DFT results

compound; symmetry; case; theory; near-Fermi-level density of states (DOS, window half-width ≈ 0.2 eV) [states/eV per atom]
PbGe3Si; Imm2; -3% uniaxial strain along [010]; mBEEF; 0.084